Calculated properties

monoclinic F3 O5 V3 [Cc] / r2SCAN+U / T$_{ord}$ (mean field) 57 K / Weiss temperature 57 K / magnon band width 56 meV / spin-wave stiffness constant D 10 meV Å² / exchange stiffness parameter 0.06 pJ/m
trigonal B2 F8 In1 Mn1 [P$\bar{3}$m1] / r2SCAN+U / T$_{ord}$ (mean field) 289 K / Weiss temperature 264 K
tetragonal Mn2 O6 Sr3 [I4/mmm] / DFT-r2SCAN / T$_{ord}$ (mean field) 297 K / Weiss temperature -332 K / magnon band width 41 meV
ScV2O6 [Cm] / r2SCAN+U / T$_{ord}$ (mean field) 80 K / Weiss temperature -76 K / magnon band width 42 meV / maximum magnon velocity 22 km/s
monoclinic Ca1 Fe1 La1 O6 Sn1 [Pc] / r2SCAN+U / T$_{ord}$ (mean field) 43 K / Weiss temperature -113 K
tetragonal Ge2 Ir1 La1 Ni1 [I$\bar{4}$m2] / DFT-r2SCAN / T$_{ord}$ (mean field) 183 K / Weiss temperature 183 K / magnon band width 229 meV
tetragonal Fe1 Hf2 Ni1 [P4/mmm] / DFT-r2SCAN / T$_{ord}$ (mean field) 785 K / Weiss temperature 785 K / magnon band width 616 meV
orthorhombic lithium nitridoferrate(III) [Ibam] / DFT-r2SCAN / T$_{ord}$ (mean field) 2690 K / Weiss temperature -3270 K / magnon band width 326 meV / maximum magnon velocity 120 km/s
cubic perovskite PbVO$_{3}$ / DFT-r2SCAN / T$_{ord}$ (mean field) 665 K / Weiss temperature 665 K / magnon band width 775 meV
Sr2MnSnSe5 [Cmc21] / DFT-r2SCAN / T$_{ord}$ (mean field) 134 K / Weiss temperature -152 K
cubic Co1 In1 Rh1 Sc1 [F$\bar{4}$3m] / DFT-r2SCAN / T$_{ord}$ (mean field) 137 K / Weiss temperature -269 K / magnon band width 141 meV
hexagonal Al2 Co1 Zr6 [P$\bar{6}$2m] / DFT-r2SCAN / T$_{ord}$ (mean field) 23 K / Weiss temperature 23 K
tetragonal B2 Co1 Fe1 Sc1 [I$\bar{4}$m2] / DFT-r2SCAN / T$_{ord}$ (mean field) 595 K / Weiss temperature 528 K
tetragonal Ga2 Ru4 Sc1 Zn1 [P4/mmm] / DFT-r2SCAN / T$_{ord}$ (mean field) 270 K / Weiss temperature 270 K / magnon band width 499 meV